Within r2SCAN+U shifted to the HSE06 gap, Li4Ni5O10 (P-1) is found to have a calculated blueshift of the absorption onset from the bandgap of 0.17 eV, a photon energy hν at the 10 per micron onset of direct absorption of 2.80 eV, an α at 589 nm (direct transitions only) of 0.00 per μm and a maximum theoretical PV efficiency for a 0.5-micrometer-thick absorber (direct absorption only) of 16.0 %. TiP2S6 (Fdd2) was studied in r2SCAN+rVV10 shifted to the HSE06 gap, where its calculated blueshift of the absorption onset from the bandgap equals 0.03 eV, its photon energy hν at the 10 per micron onset of direct absorption equals 2.42 eV, its α at 589 nm (direct transitions only) equals 0.00 per μm and its maximum theoretical PV efficiency for a 0.5-micrometer-thick absorber (direct absorption only) equals 15.0 %. Bi₃CrO₇ (bismuth chromium oxide) (C222₁) was studied in r2SCAN+U shifted to the HSE06 gap, where its calculated blueshift of the absorption onset from the bandgap equals 0.02 eV, its photon energy hν at the 10 per micron onset of direct absorption equals 0.90 eV, its α at 589 nm (direct transitions only) equals 19 per μm and its maximum theoretical PV efficiency for a 0.5-micrometer-thick absorber (direct absorption only) equals 20.3 %. barium monoferrite (BaFe₂S₄) was studied in r2SCAN shifted to the HSE06 gap, where its calculated blueshift of the absorption onset from the bandgap equals 0.30 eV, its photon energy hν at the 10 per micron onset of direct absorption equals 2.68 eV, its α at 589 nm (direct transitions only) equals 0.00 per μm and its maximum theoretical PV efficiency for a 0.5-micrometer-thick absorber (direct absorption only) equals 8.3 %.